{"compound": "CuInCa2P2", "space_group": "P-6m2, No. 187", "method": "DFT (r2SCAN)", "volume of the conventional unit cell (6 atoms) [Å³]": 129.6}